| Formula | Symmetry | experiment | Functional | Remark | Result |
|---|---|---|---|---|---|
| As1 O16 Sb7 Zn4 | Pm | - | r²SCAN+rVV10 | - | mass density 5.71 g/cc; E_compound − E_competing phases 0 meV/atom; cohesive energy 4.19 eV per atom |
| Cr1 F9 Ti2 | C2 | - | r²SCAN+U | - | mass density 2.98 g/cc |
| Ba1 Ir1 Ni1 P2 | I-4m2 | - | r²SCAN | elastically unstable | mass density 7.74 g/cc |
| As4 Sb2 Zn3 | I4_122 | - | r²SCAN+rVV10 | - | mass density 5.88 g/cc; E_compound − E_competing phases 101 meV/atom; cohesive energy 2.60 eV per atom |
| Ge1 Sn2 | P-1 | - | r²SCAN | - | mass density 5.56 g/cc; E_compound − E_competing phases 30 meV/atom; cohesive energy 3.44 eV per atom; Fermi-level density of states 0.01 per eV per atom |
| a-(SiO2)0.942(Y2O3)0.058 | - | - | a learned potential | - | ρ 2.467 g/cc; number density of atoms 66.407 atoms/nm³; coordination number averaged over all cations 4.209 |
| In1 La1 N2 | I-42d | - | r²SCAN | - | mass density 6.32 g/cc; E_compound − E_competing phases 100 meV/atom; cohesive energy 4.69 eV per atom |
| Ac2SnO | P4/nmm | - | r²SCAN+rVV10 | - | mass density 8.32 g/cc; E_compound − E_competing phases 8 meV/atom; cohesive energy 5.53 eV per atom; Fermi-level density of states 0.18 per eV per atom |
| B2 Li2 Se5 | Cmcm | - | r²SCAN+rVV10 | - | mass density 3.51 g/cc; E_compound − E_competing phases 40 meV/atom; cohesive energy 3.84 eV per atom |
| Ge1 O4 Sn1 | Cmmm | - | r²SCAN+rVV10 | - | mass density 6.67 g/cc; E_compound − E_competing phases 50 meV/atom; cohesive energy 5.03 eV per atom |
| Ca3SbO | Pm-3m | - | r²SCAN+rVV10 | - | mass density 3.96 g/cc; E_compound − E_competing phases 135 meV/atom; cohesive energy 4.29 eV per atom; Fermi-level density of states 0.50 per eV per atom |
| a-(Y2O3)0.418(SiO2)0.582 | - | - | r²SCAN+rVV10 | a learned potential made the glass | ρ 4.23 g/cc |
| Ge1 Te1 Zr1 | P4/nmm | density = 7.51 g/cm³ (tetragonal, directly measured, not X-ray) | DFT-LDA | - | mass density 7.83 g/cc; E_compound − E_competing phases -85 meV/atom; Fermi-level density of states 0.22 per eV per atom |
| La5O4Se2F2 | R-3m | - | r²SCAN | - | mass density 6.19 g/cc; E_compound − E_competing phases 20 meV/atom; cohesive energy 6.46 eV per atom; Fermi-level density of states 0.19 per eV per atom |
| Au2 Cu1 Zn3 | P4/mmm | - | r²SCAN | - | mass density 12.40 g/cc; E_compound − E_competing phases 12 meV/atom; cohesive energy 2.69 eV per atom; Fermi-level density of states 0.23 per eV per atom |
| Pt5 Te4 | P2_1/c | - | r²SCAN+rVV10 | - | mass density 12.72 g/cc; E_compound − E_competing phases 6 meV/atom; cohesive energy 4.83 eV per atom; Fermi-level density of states 0.32 per eV per atom |
| Ge1 Mn2 Ni2 Si1 | Pmn2_1 | - | r²SCAN | - | mass density 7.21 g/cc; E_compound − E_competing phases 10 meV/atom; cohesive energy 4.46 eV per atom; Fermi-level density of states 0.34 per eV per atom |
| Ca2 Na1 Ni2 O6 | C2/c | - | r²SCAN+U | - | mass density 4.33 g/cc; E_compound − E_competing phases 57 meV/atom |
| F9 O6 Y7 | C2 | - | r²SCAN | - | mass density 5.10 g/cc |
| a-As33Se43S24 (at.%) | - | - | r²SCAN+rVV10 | a learned potential made the glass | ρ 3.897 g/cc; Young's modulus 12.998 GPa; mean coordination number ⟨r⟩ 2.330; average nearest-neighbor bond length 2.359 angstrom; ΔE_form -0.027 eV per atom |
| Ir4 Mg1 Ti3 | R-3m | - | r²SCAN | elastically unstable | mass density 13.1 g/cc |
| Ge1 Se4 Sr2 | Ama2 | density = 4.66 g/cm³ (orthorhombic, calculated from lattice parameters) | r²SCAN | - | mass density 4.54 g/cc; E_compound − E_competing phases -16 meV/atom; cohesive energy 4.02 eV per atom |
| TaV4B4 | I4/mmm | - | r²SCAN | - | mass density 7.67 g/cc; E_compound − E_competing phases 175 meV/atom; cohesive energy 6.39 eV per atom; Fermi-level density of states 0.30 per eV per atom |
| Cu2 O3 Sr1 | Cmmm | - | r²SCAN+U | - | mass density 5.50 g/cc; E_compound − E_competing phases 10 meV/atom |
| W74B26 amorphous alloy (at.%) | - | - | r²SCAN | a learned potential made the glass | ρ 16.9 g/cc |
| Cu8 F6 S1 | R-3 | - | r²SCAN | - | mass density 6.027 g/cc; ⟨dNN⟩ 1.987 angstrom; lattice parameter along the a axis 7.857 angstrom; c-axis lattice parameter 10.12 angstrom; first-shell ⟨d⟩ at the Cu site 2.178 angstrom |
| Cs1 H4 Rb1 Si2 | P1 | - | r²SCAN | - | mass density 2.271 g/cc; ⟨dNN⟩ 1.902 angstrom; lattice parameter along the a axis 5.548 angstrom; lattice parameter b 6.297 angstrom; c-axis lattice parameter 6.595 angstrom; average bond length from Rb to its 5 closest atoms 3.027 angstrom |
| Cr1 Mo1 N5 Sc2 | P2_1/c | - | r²SCAN | - | mass density 5.35 g/cc; E_compound − E_competing phases 95 meV/atom; cohesive energy 5.80 eV per atom |
| Au3 Cu1 Eu2 Si4 | C222 | - | GGA-PBEsol | - | mass density 9.919 g/cc; ⟨dNN⟩ 2.565 angstrom; lattice parameter along the a axis 5.964 angstrom; lattice parameter b 10.11 angstrom; c-axis lattice parameter 5.946 angstrom; average nearest-neighbor distance at the 5-coordinate Si site 2.473 angstrom |
| BaPbMnReO6 | Imm2 | - | r²SCAN | - | mass density 8.30 g/cc; cohesive energy 5.32 eV per atom |
| Al1 In2 P3 | I-4m2 | - | r²SCAN | - | mass density 4.06 g/cc; E_compound − E_competing phases 15 meV/atom; cohesive energy 3.58 eV per atom |
| amorphous Co40B34Fe26 | - | - | r²SCAN | a learned potential made the glass | ρ 7.57 g/cc |